L21 NbCo₂Al was studied in HSE03, where its calculated band gap equals 0.00 eV.
Within DFT (r2SCAN), MnIrSi in P6̄2m is found to have a density of electronic states at ε_F of 0.25 per eV per atom.
La₁₂Ni₅Sn in Immm was studied in DFT (r2SCAN), where its per-atom electron population of the occupied La(5d) states equals 2.3, its barycentre of the filled part of the La 5d band referenced to the Fermi energy equals -1.53 eV, its per-atom electron population of the occupied La(4f) states equals 0.2, its barycentre of the filled part of the La 4f band referenced to the Fermi energy equals -1.40 eV, its per-atom electron population of the occupied Ni(3d) states equals 8.8 and its barycentre of the filled part of the Ni 3d band referenced to the Fermi energy equals -2.16 eV.
Within DFT (r2SCAN), Hf4Pd in I4/mmm is found to have a C11 of 205 GPa, a C12 of 62.7 GPa, a C13 of 102 GPa, a C33 of 125 GPa, a C44 of 70.7 GPa and a C66 of 43.0 GPa.
Within DFT (r2SCAN), Sr2BiSbO6 in Pn-3 is found to have a formation energy per atom of -2.20 eV atom⁻¹.
Within DFT (r2SCAN), luzonite Ga₃AlAs₄ (remark: signs depend on the cell's orientation) is found to have a linear electrooptic coefficient r41 (ionic term) of 0.83 pm/V.
Pt₈Zn₂Si in C2/m was studied in DFT (r2SCAN), where its Pt 5d projected DOS at the Fermi level (states/eV per Pt atom) equals 0.54, its Zn 3d projected DOS at the Fermi level (states/eV per Zn atom) equals 0.015 and its Si 3p projected DOS at the Fermi level (states/eV per Si atom) equals 0.22.
Within DFT (r2SCAN), NaZn₂GaO₄ in I4̄2m (+2% (110) biaxial strain) is found to have an out-of-plane strain normal to (110) of -2.079 %.
Ga₂AlBP₄ in P3m1 (+3% (101̄0) biaxial strain, out-of-plane dimension fixed) was studied in DSH, where its calculated minimum direct band gap equals 1.291 eV.
Sr3Sb2O in Cmcm was studied in r²SCAN+rVV10, where its average second-order on-site IFC of Sr atoms equals 89 N/m, its average second-order on-site IFC of Sb atoms equals 56 N/m and its average second-order on-site IFC of O atoms equals 121 N/m.
Within DFT (r2SCAN), PrAgAs₂ in Pnma is found to have an average Bader volume per Pr atom of 20.4 Å^3, an average Bader volume per Ag atom of 18.2 Å^3 and an average Bader volume per As atom of 25.2 Å^3.
Within r²SCAN+U, SrMn₃O₆ in Cc is found to have a main component V_zz of the EFG tensor at Sr of -11.2 ×10²¹ V/m², a Sr quadrupolar asymmetry parameter η_Q of 0.41, a magnitude of the Sr quadrupole coupling constant of 82.4 MHz and a highest ν_NQR(Sr) of 13.6 MHz.
Cd incorporated on the Ge sublattice (Cd(Ge)) in kesterite-type CZGeS (1 out of 4) was studied in r²SCAN+D3(BJ), where its substitutional energy equals 0.58 eV.
Within DFT (r2SCAN), Sn incorporated on the Ga sublattice (Sn(Ga)) in Ca₂GaAl₂ in C2/m (1 out of 6) is found to have a substitutional energy of 0.00 eV.
Within rev-vdW-DF2, SnBr₂I₂ in C2/c (at 1 GPa) (remark: doubtful) is found to have a reciprocal of the direction-averaged inverse hole effective mass of 0.672 m_0.
Within r²SCAN+rVV10, AgIn₅Se₈ in P4̄2m (T/K = 600) is found to have a 50% thermal conductivity accumulation frequency of 29 cm^-1 and a 90% thermal conductivity accumulation frequency of 67 cm^-1.